First-principles data

TlSe-type TlInS₂
functional: SevenNet-l3i5 (machine-learned potential)
conventional cell volume: 433.4 Å³
number of atoms in the cell: 16

tetragonal CsKLi₂Se₂ (cesium potassium lithium selenide) (space group P4mm)
functional: DFT-PBEsol
cell volume: 158.3 Å³
number of atoms in the cell: 6

tetragonal Si₄B₂O₁₁ (space group P4̄m2)
functional: DFT-PBE
cell volume V: 406.0 Å³
number of formula units Z: 1

orthorhombic Te₂SO₇ (space group Pmn2₁)
functional: DFT-r2SCAN
unit cell volume: 312.8 Å³
number of atoms in the cell: 20

orthorhombic Mg₂Ni₃Si₅ (magnesium nickel silicide) (space group Cmc2₁)
functional: DFT-r2SCAN
unit cell volume: 539.2 Å³
number of formula units Z: 4

orthorhombic AlFeO₃ (aluminum iron oxide) (space group Amm2)
functional: mBEEF
remark: not the ground state; doubtful
volume of the unit cell (Z = 2): 107.8 Å³

cubic Al₄Sb₃As (space group P4̄3m)
functional: PET-OMat-S (machine-learned potential)
cell volume V (8 atoms): 227.7 Å³
volume per atom: 28.47 Å³

ZrTiN2I2 (space group Pmm2)
functional: r2SCAN+D4
unit-cell volume (6 atoms): 137.1 Å³

cubic Co₂LiSn intermetallic (space group Fm3̄m)
functional: DFT-HSE06
remark: doubtful: a missing or small moment may come from starting with too little spin, or none
unit cell volume (16 atoms): 200.1 Å³
volume per atom: 12.51 Å³

trigonal TaNb₅ intermetallic (space group P3̄m1)
functional: DFT-PBEsol
volume of the conventional unit cell: 105.1 Å³
number of atoms in the cell: 6

K3NaS2 (space group Ibam)
functional: HSEsol
volume of the conventional unit cell (24 atoms): 784.3 Å³
volume per atom: 32.68 Å³

TaGe2 (space group P6222)
functional: DFT-PBE
conventional cell volume (Z = 3): 147.6 Å³

CSbO3 (space group R-3m)
functional: MACE-MPA-0+D3(BJ) (machine-learned potential)
volume of the unit cell (hexagonal axes, 30 atoms): 415.6 Å³

rhombohedral ZnCdTe₂ (zinc cadmium telluride) (space group R3m)
functional: SevenNet-l3i5 (machine-learned potential)
cell volume (hexagonal axes): 394.9 Å³
number of formula units Z: 3

diamond-cubic Ge (space group Fd-3m)
functional: DFT-r2SCAN
volume of the unit cell: 183.1 Å³
number of atoms in the cell: 8
volume per atom: 22.89 Å³

Sc8AlGaN10 (space group P-1)
functional: SevenNet-0 (machine-learned potential)
unit cell volume: 220.3 Å³
number of formula units Z: 1

ScOF (space group Pnma)
functional: DFT-PBEsol
unit cell volume: 132.6 Å³
number of formula units Z: 4
volume per atom: 11.05 Å³

orthorhombic BaAs (barium arsenide) (space group Pnma)
functional: DFT-PBE
unit cell volume (8 atoms): 271.2 Å³

orthorhombic MgYAl₄ intermetallic (space group Immm)
functional: r2SCAN+rVV10
volume of the unit cell (Z = 2): 236.9 Å³

orthorhombic ZrTiSi₄ (zirconium titanium silicide) (space group F222)
functional: DFT-PBE
volume of the unit cell: 372.0 Å³
number of formula units Z: 4

Be2Zn (space group Fd-3m)
functional: PET-OMat-S (machine-learned potential)
unit cell volume: 238.3 Å³
number of formula units Z: 8

orthorhombic Nd₂ZrSe₅ (neodymium zirconium selenide) (space group Pnma)
functional: DFT-r2SCAN
cell volume V (Z = 4): 788.8 Å³

α-Na₂B₄O₇
functional: DFT-PBEsol
unit cell volume: 595.9 Å³
number of atoms in the cell: 52

rhombohedral InGaS₃ (indium gallium sulfide) (space group R3c)
functional: DFT-r2SCAN
volume of the conventional unit cell (hexagonal axes, 30 atoms): 606.1 Å³